* alpha-SnSe, free holes: PBEsol on HSE06 bands + spin-orbit coupling (remark: The mobility isn't shown to be converged with the carriers' mesh of wavevectors; Its two meshes differ by a factor of 1.5 or more, so the mobility and what follows from it may be far off) drift mobility μa along a at room temperature 62 cm2/V·s, drift mobility along the b axis at room temperature 160 cm2/V·s, drift mobility μc along c at room temperature 240 cm2/V·s
* InS (Pnnm), holes: PBEsol on HSE06 bands (remark: The mobility isn't shown to be converged with the carriers' mesh of wavevectors) drift mobility μa along a at room temperature 97 cm2/V·s, drift mobility along the b axis at room temperature 46 cm2/V·s, drift mobility μc along c at room temperature 72 cm2/V·s